Calculated properties

At the r2SCAN+rVV10 level, a Fe3Al(100) (Fm-3m)/VN(100) (Fm-3m) junction shows a shortest distance across of 1.87 Å and a contact potential of 0.201 eV.
At the r2SCAN+rVV10 level, a NbAs(001) (I4_1md)/NiSi(001) (Pnma) junction shows a shortest distance across of 2.44 Å.
According to r2SCAN+rVV10, a TiC(100) (Fm-3m)/PtS(101) (P4_2/mmc) junction has a shortest distance across of 1.74 Å and an interface dipole of -0.49 eV.
At the r2SCAN+rVV10 level, a TbHg(100) (Pm-3m)/MgAl2O4(100) (Fd-3m) junction shows a shortest distance across of 2.20 Å.
At the r2SCAN+rVV10 level, I4/mcm Ir3Si(001) on Fm-3m BaSe(100) shows a shortest distance across of 2.60 Å and an interface dipole of 2.47 eV.
According to r2SCAN+rVV10, a Dy(10-10) (P6_3/mmc)/GeAsSe(001) (Pnna) junction has a shortest distance across of 2.70 Å and an interface dipole of -1.52 eV.
At the r2SCAN+rVV10 level, a FeAs2(101) (Pnnm)/InP(100) (F-43m) junction shows a shortest distance across of 2.24 Å and an interface dipole of -0.77 eV.
At the r2SCAN+rVV10 level, a VNi3(001) (I4/mmm)/SiC2N4(100) (Pn-3m) junction shows a shortest distance across of 1.97 Å and an interface dipole of -1.08 eV.
At the r2SCAN+rVV10 level, an ErSb(100) (Fm-3m)/RbH(100) (Fm-3m) junction, fit 2 shows a shortest distance across of 2.14 Å and an interface dipole of 3.39 eV.
At the r2SCAN+rVV10 level, I4/mmm Pt2Si(100) on F-43m NbRuSb(100) shows a shortest distance across of 2.48 Å and an interface dipole of 1.64 eV.
At the r2SCAN+rVV10 level, Fm-3m Au(100) on Fm-3m NiO(100) shows a shortest distance across of 2.59 Å and an interface dipole of 1.09 eV.
According to r2SCAN+rVV10, a MoSi2(001) (I4/mmm)/Bi2MgO6(100) (P4_2/mnm) junction has a shortest distance across of 1.57 Å and an interface dipole of -2.69 eV.
At the r2SCAN+rVV10 level, a Fe(111) (Im-3m)/Si(111) (Fd-3m) junction shows a shortest distance across of 2.25 Å.
According to r2SCAN+rVV10, a HfC(100) (Fm-3m)/PdS(001) (P4_2/m) junction has a shortest distance across of 2.11 Å and an interface dipole of -1.00 eV.
At the r2SCAN+rVV10 level, a MoO2(100) (P4_2/mnm)/PtF4(100) (Fdd2) junction shows a shortest distance across of 1.99 Å and an interface dipole of -3.49 eV.
At the r2SCAN+rVV10 level, a NbSe3(001) (P2_1/m)/CsHgF3(100) (Pm-3m) junction shows a shortest distance across of 2.01 Å and an interface dipole of -0.32 eV.
According to r2SCAN+rVV10, a Ni(100) (Fm-3m)/HfO2(001) (P4_2/nmc) junction has a shortest distance across of 1.99 Å and an interface dipole of 0.468 eV.
According to r2SCAN+rVV10, a PtCoO2(0001) (R-3m)/FeSi2(201) (Cmce) junction has a shortest distance across of 2.25 Å and an interface dipole of 0.47 eV.
At the r2SCAN+rVV10 level, Fm-3m Al(110) on F-43m NbFeSb(110) shows a shortest distance across of 2.30 Å and an interface dipole of 0.171 eV.
At the r2SCAN+rVV10 level, a Nb(110) (Im-3m)/GeS(100) (Pnma) junction shows a shortest distance across of 2.39 Å and an interface dipole of 0.261 eV.
According to r2SCAN+rVV10, Cmcm InPO4(001) on Fm-3m K2SiF6(110) has a shortest distance across of 2.14 Å and an interface dipole of -0.15 eV.
According to r2SCAN+rVV10, Cmc21 WP2(010) on C2/c Nb2O5(001) has a shortest distance across of 1.58 Å and an interface dipole of -0.0662 eV.
According to r2SCAN+rVV10, Fm-3m MgO(100) on I-42d SiO2(001) has a shortest distance across of 1.64 Å and an interface dipole of -3.58 eV.
At the r2SCAN+rVV10 level, a BaPd(010) (Cmcm)/NiSi3P4(101) (I-42m) junction shows a shortest distance across of 2.35 Å and an interface dipole of -3.29 eV.